monoclinic Sr2BiScO6 [#14], evaluated at temperature T = 600 K by r2SCAN meta-GGA -> lattice thermal conductivity (a) 2.0 W/(m K), lattice thermal conductivity (b) 1.9 W/(m K), lattice thermal conductivity (c) 2.1 W/(m K)
trigonal CuIr2O6 [#150] by r²SCAN+U -> electrons per atom (filled shells, Cu 3d) 9.1, band centre from the Fermi level (filled shells, Cu 3d) -4.67 eV, electrons per atom (filled shells, Ir 5d) 6.5, band centre from the Fermi level (filled shells, Ir 5d) -4.16 eV, electrons per atom (filled shells, O 2p) 4.9, band centre from the Fermi level (filled shells, O 2p) -4.70 eV
rhombohedral ordered LiTa0.75Nb0.25O3 [#146], V_{O}, 9b (0.05, 0.34, 0.61) by DD-RSH-CAM (remark: further charges may be stable) -> transition level above valence band (+2/+1) 4.85 eV, transition level below conduction band (+2/+1) 1.49 eV, transition level above valence band (+1/0) 5.35 eV
triclinic FeCr2Ti3(PO4)6 [#1] by HSE06 hybrid DFT -> theoretical least direct gap 1.04 eV
orthorhombic Ni2Pd2Pt [#71] by r2SCAN meta-GGA -> magnetisation 0.48 T, spin polarisation at Fermi level -76 %
LiBiHfS4 [Imma] by r2SCAN meta-GGA -> energy above hull 5 meV/atom, cohesive energy 4.43 eV/atom, density 5.22 g/cm³, formation energy with spin-orbit coupling -1.225 eV/atom
LuMoO4Cl [P-1], (001) surface, 13.0 Å film by HISS+SOC -> surface ionization energy 9.53 eV
C2/m Gd3BiO3(001) on P63/mmc WSe2(0001) by r²SCAN+rVV10 -> work of separation 0.71 J/m², shortest distance across 2.99 Å
Y3Mg3PdAg2 [P-62m] by r2SCAN meta-GGA -> states at the Fermi level per eV per atom of its element (Y 4d) 1.68, states at the Fermi level per eV per atom of its element (Pd 4d) 0.21, states at the Fermi level per eV per atom of its element (Ag 4d) 0.058
rhombohedral Ba7In10 [#166] by r2SCAN meta-GGA -> magnetisation 0.011 T, spin polarisation at Fermi level 22 %
OsC6N4H8Cl4 [P-1] by r²SCAN+rVV10 shifted to the HSE06 gap -> refractive index at long wavelengths 1.96, electronic permittivity 3.83, refractive index at 589 nm 2.10, birefringence at long wavelengths 0.193, birefringence at 589 nm 0.308, onset of direct absorption at 1 per μm 1.85 eV
rhombohedral Sm6MoO12 (0001) surface [#148] by r2SCAN meta-GGA (remark: 4f levels left out) -> surface ionization energy 5.81 eV
Mg5MnV2O8 [I212121] by r²SCAN+U -> formation energy -2.67 eV per atom
orthorhombic MoOs3 [#59], +0.75% (100) biaxial strain by HSE12s -> density of states within about 0.2 eV of the Fermi level 0.644 states/eV per atom, energy relative to the unstrained cell 4.063 meV/atom, mean in-plane stress, positive in tension 6.072 GPa
monoclinic La2Se3 [#11], evaluated at temperature T = 600 K by r²SCAN+rVV10 -> frequency below which heat is carried (50%) 44 cm-1, frequency below which heat is carried (90%) 123 cm-1
hexagonal Nb3B4Se [#187] by r2SCAN meta-GGA -> bulk modulus 238 GPa